Simulation summary

CrUI6 [C2/m] was studied in r2SCAN+U+rVV10, where its electron density-of-states effective mass equals 5.2 m_0, its effective density of states in the conduction band at 300 K equals 3e+20 cm⁻³, its splitting between the lowest CB and the next like-spin CB equals 0.28 eV, its energy distance to the bottom of the conduction band of opposite spin equals 1.15 eV, its hole effective mass m_p* equals 1.5 m_0 and its valence-band density-of-states effective mass equals 1.6 m_0. Within r2SCAN+rVV10, Mg2GeSe4 [I-42m, #121] is found to have a V_zz(Mg) of 0.57 ×10²¹ V/m², a η_Q(Mg) of 0.00, a modulus of the magnesium nuclear quadrupole coupling e²Qq/h of 2.75 MHz, a Mg NQR frequency ν_NQR (highest line) of 0.825 MHz, a V_zz(Ge) of 1.71 ×10²¹ V/m² and a η_Q(Ge) of 0.00. Within DFT (PBEsol), RuPt2AgCu4 [R-3m] (+0.5% biaxial strain in the (11-20) plane) is found to have a volume of 13.3 A^3/atom. Within PBEsol+DMFT at 600 K with a fixed double counting, paramagnetic, Y2MgCo5Ni4 [R3m, #160] (double counting: fixed, bands: pbesol, kelvin: 600) is found to have a band gap of the paramagnetic state from DMFT of 0.0 eV, a DFT+DMFT mass enhancement factor of 2.01, an electronic specific heat coefficient γ per formula unit from dynamical mean-field theory of 97.8 mJ/(mol K²), a largest dynamically screened local magnetic moment along a single axis in the paramagnetic phase (DMFT) of 0.79 μB and a largest equal-time local moment along one axis in DMFT of 1.56 μB. Within DFT (r2SCAN), Ca2Pd6Sb [C2/m, #12] is found to have an average interband ε₂ between 800 and 2500 nm of 35. Within r2SCAN+rVV10, C5H5Ag2Cl2NS [P2_1/c, #14] is found to have a single-crystal elastic constant C44 of 7.8 GPa, a single-crystal elastic constant C55 of 12.5 GPa, a single-crystal elastic constant C66 of 8.1 GPa, a single-crystal elastic constant C15 of -0.3 GPa, a single-crystal elastic constant C25 of 1.7 GPa and a single-crystal elastic constant C35 of -10.7 GPa. Within DFT (r2SCAN), Cs6Hg2Cl [P2_1/c, #14] is found to have a total magnetic moment per atom of 0.00 Bohr magnetons per atom. Within DFT (PBEsol), Ba2NCl [R-3m] is found to have a wavenumber of the lowest-lying optical phonon at the Brillouin zone centre (negative if imaginary) of 66.45 cm⁻¹.